First-principles data

[r²SCAN] Ba4Eu4Zn3PtO15 (space group P63mc): E_hull = 7 meV atom⁻¹, cohesive energy E_c = 5.08 eV per atom, D_calc = 7.50 g/cm³, energy of formation including the spin-orbit interaction = -2.513 eV per atom
[r²SCAN] barium zirconium titanium oxide (Ba4ZrTi3O12) (space group I4mm): E_hull = 7 meV atom⁻¹, cohesive energy E_c = 6.55 eV per atom, D_calc = 6.06 g/cm³
[r²SCAN+rVV10] Br2 Cu1 I1 Li2 (space group Cmc2_1): E_hull = 68 meV atom⁻¹, cohesive energy E_c = 3.12 eV per atom, D_calc = 3.94 g/cm³, energy of formation including the spin-orbit interaction = -1.147 eV per atom
[r²SCAN+U] potassium zinc cobalt fluoride (K2ZnCoF6) (space group P4/mmm): E_hull = 1 meV atom⁻¹, D_calc = 3.94 g/cm³
[r²SCAN] Dy3 N1 S3 (space group Pnma) (remark: 4f levels left out): E_hull = 6 meV atom⁻¹, D_calc = 6.79 g/cm³
[r²SCAN+rVV10] potassium thallium chloride (K5TlCl6) (space group C2/m): E_hull = 6 meV atom⁻¹, cohesive energy E_c = 3.34 eV per atom, D_calc = 2.77 g/cm³, energy of formation including the spin-orbit interaction = -2.088 eV per atom
[r²SCAN] CaLa2B10O19 (lanthanum calcium borate) (space group C2): E_hull = 0.0 meV atom⁻¹, cohesive energy E_c = 6.86 eV per atom, D_calc = 3.66 g/cm³ [experiment: density 3.665 g/cm³ (single crystal)]
[r²SCAN+U] CaLaTi2O6 (space group P2): E_hull = 12 meV atom⁻¹, D_calc = 5.17 g/cm³
[r²SCAN+rVV10] gamma-PdCl2 (space group P21/c): E_hull = 0.0 meV atom⁻¹, cohesive energy E_c = 3.07 eV per atom, D_calc = 4.53 g/cm³ [experiment: PdCl2 (phase not stated): cohesive energy 2.83 eV per atom (heats of formation); PdCl2 (rhombic, Pnnm): density 4 g/cm³]
[r²SCAN] sodium strontium technetium hydride (NaSr2TcH6) (space group Fm-3m): E_hull = 0.0 meV atom⁻¹, cohesive energy E_c = 3.03 eV per atom, D_calc = 4.17 g/cm³
[r²SCAN] ZrAuIn intermetallic (space group F-43m): E_hull = 0.0 meV atom⁻¹, cohesive energy E_c = 4.45 eV per atom, D_calc = 9.90 g/cm³, energy of formation including the spin-orbit interaction = -0.659 eV per atom
[r²SCAN+U] Ni6O7 (space group P-1): E_hull = 56 meV atom⁻¹, D_calc = 6.22 g/cm³
[r²SCAN+U] BaSrCu4V4O16 (space group I-42d): E_hull = 7 meV atom⁻¹, D_calc = 4.75 g/cm³
[r²SCAN+rVV10] cesium plutonium chloride (CsPuCl5) (space group C2/c): E_hull = 59 meV atom⁻¹, cohesive energy E_c = 3.80 eV per atom, D_calc = 4.15 g/cm³, energy of formation including the spin-orbit interaction = -2.239 eV per atom
[r²SCAN] sodium indium osmium oxide (Na3In3OsO8) (space group R-3m): E_hull = 63 meV atom⁻¹, cohesive energy E_c = 4.42 eV per atom, D_calc = 6.21 g/cm³, energy of formation including the spin-orbit interaction = -1.676 eV per atom
[r²SCAN+U] Ba1 Cu1 O6 Se2 (space group P2_1/c): E_hull = 0.0 meV atom⁻¹, D_calc = 4.82 g/cm³
[r²SCAN+rVV10] C11H13N3O3 (space group P21): E_hull = 243 meV atom⁻¹, cohesive energy E_c = 4.81 eV per atom, D_calc = 1.45 g/cm³
[r²SCAN] B4 Ga3 O12 Sn1 (space group R32): E_hull = 75 meV atom⁻¹, cohesive energy E_c = 5.75 eV per atom, D_calc = 4.88 g/cm³, energy of formation including the spin-orbit interaction = -2.213 eV per atom
[r²SCAN+rVV10] CdTe (cadmium(II) telluride) (space group P4_2/mnm): E_hull = 55 meV atom⁻¹, cohesive energy E_c = 2.38 eV per atom, D_calc = 5.47 g/cm³, energy of formation including the spin-orbit interaction = -0.454 eV per atom [experiment: CdTe (F-43m): density 5.85 g/cm³ (300 K), formation enthalpy -92.47 kJ/mol, or -0.4792 eV/atom; CdTe (β, F-43m): cohesive energy 2.08 eV per atom (298 K)]
[r²SCAN+U] Mn1 Na2 O15 P5 (space group P2_1/m): E_hull = 0.0 meV atom⁻¹, D_calc = 2.74 g/cm³
[r²SCAN] calcium vanadium nitride (Ca2VN3) (space group Cmc2_1): E_hull = 50 meV atom⁻¹, cohesive energy E_c = 5.23 eV per atom, D_calc = 3.19 g/cm³
[r²SCAN] barium rhodium niobium oxide (Ba2RhNbO6) (space group P6_3/mmc): E_hull = 0.0 meV atom⁻¹, cohesive energy E_c = 5.99 eV per atom, D_calc = 6.84 g/cm³
[r²SCAN+U] Mn2(SO4)3 (dimanganese trisulfate) (space group C2/c): E_hull = 42 meV atom⁻¹, D_calc = 3.11 g/cm³ [experiment: Mn2(SO4)3 (phase not stated): density 3.24 g/cm³ (given as specific gravity)]
[r²SCAN+rVV10] C12H19NO4 (space group P2_1): E_hull = 135 meV atom⁻¹, cohesive energy E_c = 4.59 eV per atom, D_calc = 1.36 g/cm³